| compound | space group | measured | method | remark | result |
|---|---|---|---|---|---|
| cubic PbHfO3 | Pm-3m | - | HSE06 | - | formation energy -2.52 eV per atom |
| SiO2 | P6322 | SiO2 (α-quartz, P3121): formation enthalpy = -911 kJ/mol, or -3.15 eV/atom (298 K) | r2SCAN | - | formation energy -3.01 eV per atom |
| BiNi2TiO6 | R3 | - | r2SCAN+U+rVV10 | the magnetic order is undecided | largest atomic moment 1.69 μB; magnetisation 0.00 T; lead of parallel spins over the best other order -12 meV per magnetic atom |
| CsHoCdTe3 | Cmcm | density = 5.977 g/cm³ (orthorhombic, calculated from X-ray cell) | r2SCAN+rVV10 | - | shear modulus 14.9 GPa; Young's modulus 36.6 GPa; Poisson ratio 0.23; density 6.00 g/cm³; hydrostatic bulk modulus 21.1 GPa; universal anisotropy index 0.91 |